Simulation summary

LDA+U gives perovskite-type ErRh₃C a unit cell volume (5 atoms) of 67.79 Å³. MACE-MPA-0 (machine-learned potential) gives tetragonal HfNbAg (P4/nmm, No. 129) a unit cell volume (Z = 2) of 114.9 Å³. r²SCAN gives 33R-SiC (R3m, No. 160) a unit cell volume (hexagonal axes, Z = 33) of 681.4 Å³. r2SCAN+rVV10 gives RbNaSO4 (Cm) a unit cell volume (14 atoms) of 216.4 Å³. GGA-PBEsol predicts that monoclinic MgBi₂O₄ (C2/m, No. 12) has a unit cell volume of 198.1 Å³ and a number of formula units Z of 2. r²SCAN predicts that tetragonal Fe₇RhH (I4̄m2, No. 119) has a unit cell volume of 199.3 Å³ and a number of formula units Z of 2. SevenNet-0+D3(BJ) (machine-learned potential) predicts that SrPbHf2O6 (Imm2) has a unit cell volume (Z = 2) of 275.8 Å³. LAK predicts that cubic CrCo₃ (Pm3̄m, No. 221) has a unit cell volume (4 atoms) of 42.60 Å³.